{"formula": "BaGeO3", "sg": "R-3", "xc": "DD-RSH-CAM", "calculated band gap by DD-RSH-CAM [eV]": 6.30}